First-principles data

Crystal & Space group & Theory & Remark & Result \\
\hline
Y6NiIr5 & Cmmm & r2SCAN & - & volume of the conventional unit cell 476.4 Å³; number of formula units Z 2 \\
NbNiIn & No. 216 & r2SCAN & - & volume of the conventional unit cell (Z = 4) 211.6 Å³; volume per atom 17.63 Å³ \\
calcium metaniobate (CaNb$_{2}$O$_{6}$) & No. 12 & HSEsol & - & cell volume V (18 atoms) 241.6 Å³ \\
WSiC$_{2}$ & No. 156 & r2SCAN & - & volume of the unit cell (Z = 2) 92.47 Å³ \\
TiCuZn2 & P4/mmm & r2SCAN & - & unit-cell volume (4 atoms) 57.04 Å³; volume per atom 14.26 Å³ \\
Nb3Au2N & P4132 & r2SCAN & - & unit cell volume 361.0 Å³; number of atoms in the cell 24 \\
CaZnF$_{4}$ & No. 14 & r2SCAN & - & volume of the unit cell 148.6 Å³; number of atoms in the cell 12 \\
H2CdO2 & P-3m1 & rev-vdW-DF2 & - & unit cell volume (5 atoms) 50.18 Å³ \\
Al4NP2As & Pmm2 & r2SCAN0 & - & unit cell volume (8 atoms) 141.5 Å³ \\
W3MoCr2 & P4/mmm & r2SCAN+rVV10 & - & conventional cell volume 85.72 Å³; number of formula units Z 1 \\
Ni4ZnSb2 & R3m & r2SCAN & - & cell volume (hexagonal axes, 21 atoms) 298.6 Å³ \\
In$_{3}$P$_{2}$As & No. 44 & RPBE & - & unit cell volume 344.6 Å³; number of formula units Z 2 \\
Ba4In6Bi7 & Im-3m & r2SCAN+rVV10 & - & unit cell volume 1135 Å³; number of atoms in the cell 34 \\
Np$_{3}$O$_{8}$F$_{2}$ & No. 2 & r2SCAN+rVV10 & - & conventional cell volume 208.8 Å³; number of formula units Z 1 \\
SrMnSi & No. 129 & PBEsol & - & volume of the conventional unit cell (6 atoms) 139.1 Å³ \\
FrCuAs & C2/m & PET-MAD-S 1.6 (machine-learned potential) & - & conventional cell volume (12 atoms) 382.9 Å³ \\
LaPt$_{3}$ & No. 141 & r2SCAN & - & unit cell volume 682.2 Å³; number of atoms in the cell 32 \\
MoN & P63/mmc & SevenNet-0 (machine-learned potential) & - & volume of the unit cell 81.78 Å³; number of atoms in the cell 8; volume per atom 10.22 Å³ \\
Y$_{4}$Zn$_{2}$Al & No. 166 & PBEsol & - & cell volume (hexagonal axes) 506.1 Å³; number of atoms in the cell 21 \\
CsK$_{2}$Br$_{3}$ & No. 71 & r2SCAN & - & volume of the unit cell (Z = 2) 487.0 Å³; volume per atom 40.58 Å³ \\
Mg$_{2}$MnIrO$_{6}$ & No. 146 & r2SCAN+U & - & unit-cell volume (hexagonal axes, 30 atoms) 303.0 Å³ \\
Mo2VGaO6 & R3, no. 146 & r2SCAN+U+rVV10 & - & unit cell volume (hexagonal axes, Z = 3) 326.4 Å³ \\
Nb11N14 & P31 & r2SCAN & - & volume of the unit cell 851.2 Å³; number of formula units Z 3; volume per atom 11.35 Å³ \\
MnPd$_{2}$ & No. 12 & r2SCAN & not the ground state & volume of the conventional unit cell 179.9 Å³; number of atoms in the cell 12; volume per atom 14.99 Å³ \\
K2CaMn2Te4 & Cm & PET-OMat-S (machine-learned potential) & - & volume of the unit cell (Z = 2) 618.9 Å³; volume per atom 34.38 Å³ \\
MgTaRh2 & Fm-3m & r2SCAN-L & - & unit cell volume 246.9 Å³; number of formula units Z 4 \\
Zn3S2Se & I-4m2 & Stillinger-Weber (force field) & - & cell volume V 250.8 Å³; number of formula units Z 2 \\
ordered CuIn$_{0.5}$Ga$_{0.5}$O$_{2}$ & No. 164 & r2SCAN & - & volume of the conventional unit cell 98.75 Å³; number of atoms in the cell 8 \\
Co$_{6}$P & No. 123 & r2SCAN & - & cell volume (7 atoms) 77.84 Å³; volume per atom 11.12 Å³ \\
MgAlBO4 & Pnma & r2SCAN & - & cell volume 242.2 Å³; number of atoms in the cell 28; volume per atom 8.650 Å³ \\
Ba$_{2}$AuP & No. 160 & r2SCAN+D4 & - & cell volume V (hexagonal axes, 12 atoms) 435.8 Å³ \\
MgHg3S4 & C2/m & PBEsol & - & conventional cell volume 332.1 Å³; number of formula units Z 2 \\